GeB [Iba2, orthorhombic] | HSE06 | unit-cell volume: 210.1 Å³ | number of atoms in the cell: 16
Ge3Ga2Te6 [R3m, rhombohedral] | vdW-DF-cx | unit-cell volume (hexagonal axes): 910.8 Å³ | number of formula units Z: 3
NiCu2Sn4 [C2/m] | PET-OMat-S (machine-learned potential) | unit-cell volume: 271.9 Å³ | number of formula units Z: 2
CSi11 [P3m1, trigonal] | GFN1-xTB (tight binding) | unit-cell volume: 242.1 Å³ | number of atoms in the cell: 12
CuGaI4 [I-4] | HSEsol | unit-cell volume (12 atoms): 434.9 Å³ | volume per atom: 36.24 Å³
Ti3Ru [Fm-3m, cubic] | PET-OMat-S (machine-learned potential) | unit-cell volume (Z = 4): 250.3 Å³
Li6PdH8 [Fm-3m, cubic] | r²SCAN | unit-cell volume (60 atoms): 517.8 Å³
Si-I | vdW-DF2 | unit-cell volume: 173.1 Å³ | number of atoms in the cell: 8
ordered Ga0.5Al0.5P [P3m1, trigonal] | r²SCAN | unit-cell volume (4 atoms): 82.36 Å³
Ga3Al2SbAs4 [R3m, rhombohedral] | PBE | unit-cell volume (hexagonal axes): 746.8 Å³ | number of formula units Z: 3 | volume per atom: 24.89 Å³
BaBi [C2/m, monoclinic] | PET-OMAD-S (machine-learned potential) | unit-cell volume: 324.3 Å³ | number of formula units Z: 4 | volume per atom: 40.54 Å³
ordered Sn0.25Ge0.375Si0.375 [Pm, monoclinic] | LDA | unit-cell volume: 187.8 Å³ | number of atoms in the cell: 8
Fr2KLaCl6 [R-3] | r2SCAN0 | unit-cell volume (hexagonal axes): 1129 Å³ | number of formula units Z: 3 | volume per atom: 37.62 Å³
ordered In1.5Ga0.5AsN [Pm, monoclinic] | PBEsol | unit-cell volume (16 atoms): 316.5 Å³
BaCuP [P63/mmc, hexagonal] | r²SCAN | unit-cell volume (Z = 2): 139.9 Å³
Sn3Ge4S3Se4 [R3m] | PBEsol | unit-cell volume (hexagonal axes, Z = 3): 944.7 Å³ | volume per atom: 22.49 Å³
Pd3Ir2NiSi3 [Pm] | r²SCAN | unit-cell volume (9 atoms): 122.7 Å³
Si5C7 [Amm2, orthorhombic] | LDA | unit-cell volume: 305.4 Å³ | number of atoms in the cell: 24
Rb4RuO4 [C2/m] | MACE-MPA-0 (machine-learned potential) | unit-cell volume: 402.9 Å³ | number of atoms in the cell: 18 | volume per atom: 22.38 Å³
K2PdS [P3121] | HSE06 | unit-cell volume (Z = 3): 324.8 Å³
V2BC [Amm2] | PET-MAD-S 1.6 (machine-learned potential) | unit-cell volume: 68.06 Å³ | number of atoms in the cell: 8
AlSbI6 [P-1, triclinic] | PBE | unit-cell volume (16 atoms): 801.1 Å³
Zn2Si2O3(BO3)2 [P-4] | r2SCAN+rVV10 | unit-cell volume: 810.6 Å³ | number of formula units Z: 4 | volume per atom: 13.51 Å³
Pb3ZrNb2O9 [P4/mmm, tetragonal] | PET-OMat-S (machine-learned potential) | unit-cell volume (15 atoms): 212.5 Å³
NaHoO2 [R-3m, rhombohedral] | HSE06 | unit-cell volume (hexagonal axes, 12 atoms): 163.7 Å³ | volume per atom: 13.64 Å³
Na6AgAuO2 [Fm-3m] | SevenNet-l3i5+D3(BJ) (machine-learned potential) | unit-cell volume (40 atoms): 773.5 Å³
CaCdSi [P63/mmc] | HISS | unit-cell volume: 142.5 Å³ | number of formula units Z: 2
NbC [P63/mmc, hexagonal] | LAK | unit-cell volume: 54.92 Å³ | number of atoms in the cell: 4
CaY3Te3I2 [P3m1, trigonal] | r2SCAN+rVV10 | unit-cell volume (Z = 1): 290.8 Å³
YZrPt2 [P4/mmm, tetragonal] | r²SCAN | unit-cell volume: 80.58 Å³ | number of formula units Z: 1
Pb2P2Se6 [P21/c, monoclinic] | r2SCAN+rVV10 | unit-cell volume: 520.4 Å³ | number of formula units Z: 2 | volume per atom: 26.02 Å³
LaRuF7 [P21/c] | r2SCAN+rVV10 | unit-cell volume (36 atoms): 503.6 Å³